Computed values

We ran PET-OMAD-S (machine-learned potential) on tetragonal LaLi (#123) (remark: doubtful: the cell and its end members may not have kept one structure) and found that its mixing energy relative to La and Li in the Fm$\bar{3}$m structure is 86.97 meV/atom.